DFT results

Q: What does r2SCAN+rVV10 with HSE06 band edges give for Ho on the Cd site (Ho$_{Cd}$) in ordered CdSe$_{0.25}$S$_{0.75}$ (space group Pmn2$_1$, orthorhombic) (site 2a at 0 0.16 0, in the growth that favours it most)?
A: The formation energy at the VBM for charge state +1 is -0.69 eV and the formation energy at the VBM for charge state 0 is 1.33 eV.